Q: What does r2SCAN+D3(BJ) give for a 2D sheet of ordered Hf0.6Ti0.4S2 (C2/m) (2 layers)?
A: The cleavage energy is 0.39 J/m2.

Task: estimate the r²SCAN result for Mg2Zn3SeS4 (I-4m2).
Answer: elastic constant (C11) 114 GPa, elastic constant (C12) 31.3 GPa, elastic constant (C13) 56.3 GPa, elastic constant (C33) 92.3 GPa, elastic constant (C44) 34.3 GPa and elastic constant (C66) 15.9 GPa

Q: What does GGA-PBEsol give for TaRhNi2 (I-4m2) (remark: without LO-TO splitting)?
A: The top optical phonon is 241 cm-1.

Task: estimate the r²SCAN result for LiCd3PS6 (Cc).
Answer: field gradient Vzz (Li) 0.124 ×10²¹ V/m², field gradient's asymmetry (Li) 0.49, quadrupole coupling size (Li) 0.120 MHz, highest NQR line (Li) 0.062 MHz, field gradient Vzz (P) 0.78 ×10²¹ V/m² and field gradient's asymmetry (P) 0.82

Task: estimate the r²SCAN result for V2PtN (P63/mmc).
Answer: mean Bader charge (V) 1.39 e, mean Bader charge (Pt) -1.03 e and mean Bader charge (N) -1.75 e

Q: What does GGA-PBEsol give for α-Li3N (+1% biaxial strain in the (0001) plane) (remark: without LO-TO splitting)?
A: The top optical phonon is 684 cm-1.

Q: What does r2SCAN+rVV10 give for P42/mbc PdSe(110) on C2/m HgCdO2(11-1)?
A: The work of separation is 0.33 J/m², the shortest distance across is 1.84 Å and the interface dipole is 0.56 eV.

Q: What does r²SCAN give for CaAg8 (I4/mmm)?
A: The nearest neighbours (Ag–Ag) is 2.84 Å and the nearest neighbours (Ca–Ag) is 2.99 Å.